In$_2$SiS$_3$(100) in #2, In-terminated, with S beneath by r²SCAN+rVV10 → surface energy 0.25 J/m²